Calculated properties

With r2SCAN+rVV10, we obtain for C8H36N4O16P4 (P-1) a conduction-band density-of-states effective mass of 0.85 m0, a CB effective density of states at 300 K of 2e+19 per cm³, a splitting between the lowest and second-lowest conduction bands of 0.56 eV, a valence-band hole effective mass of 6.4 m0, a hole density-of-states effective mass of 6.5 m0 and a 300 K effective density of valence-band states N_V of 4.1e+20 per cm³.